Calculated properties

Within r²SCAN, Sc5Pd9Si7 (P-6, hexagonal) is found to have an ε2 at 3 eV excluding the intraband (Drude) term of 13 and an ε2 at 5 eV excluding the intraband (Drude) term of 7.8. Within r²SCAN, Ca2Rh4SnGe3 (P-4m2, tetragonal) is found to have an ε2 at 3 eV excluding the intraband (Drude) term of 7.9 and an ε2 at 5 eV excluding the intraband (Drude) term of 6.3. Within r²SCAN, Mg2AgIn (P4/mmm, tetragonal) is found to have an ε2 at 0.5 eV excluding the intraband (Drude) term of 66, an ε2 at 0.75 eV excluding the intraband (Drude) term of 82, an ε2 at 1 eV excluding the intraband (Drude) term of 67, an ε2 at 1.25 eV excluding the intraband (Drude) term of 28, an ε2 at 1.5 eV excluding the intraband (Drude) term of 17 and an ε2 at 2 eV excluding the intraband (Drude) term of 17. Within r²SCAN, SrPtGe2 (Cmcm, orthorhombic) is found to have an ε2 at 0.5 eV excluding the intraband (Drude) term of 52, an ε2 at 0.75 eV excluding the intraband (Drude) term of 27, an ε2 at 1 eV excluding the intraband (Drude) term of 22, an ε2 at 1.25 eV excluding the intraband (Drude) term of 17, an ε2 at 1.5 eV excluding the intraband (Drude) term of 14 and an ε2 at 2 eV excluding the intraband (Drude) term of 12. Within r²SCAN, La2Ru2Zn (C2/c) is found to have an ε2 at 0.5 eV excluding the intraband (Drude) term of 61, an ε2 at 0.75 eV excluding the intraband (Drude) term of 38, an ε2 at 1 eV excluding the intraband (Drude) term of 31, an ε2 at 1.25 eV excluding the intraband (Drude) term of 32, an ε2 at 1.5 eV excluding the intraband (Drude) term of 33 and an ε2 at 2 eV excluding the intraband (Drude) term of 24. Ta2NbIr (Ama2, orthorhombic) was studied in r²SCAN, where its ε2 at 3 eV excluding the intraband (Drude) term equals 19 and its ε2 at 5 eV excluding the intraband (Drude) term equals 9.4. PdPt4Ag4 (I4/mmm, tetragonal) was studied in r²SCAN, where its ε2 at 3 eV excluding the intraband (Drude) term equals 11 and its ε2 at 5 eV excluding the intraband (Drude) term equals 4.8. Within r²SCAN, BaPd2Si (Cmcm) is found to have an ε2 at 3 eV excluding the intraband (Drude) term of 9.2 and an ε2 at 5 eV excluding the intraband (Drude) term of 4.7.